When LaPd2Al2 [P4/nmm] is calculated with r²SCAN, the volume of the conventional unit cell is 197.1 Å³, the number of atoms in the cell is 10 and the volume per atom is 19.71 Å³.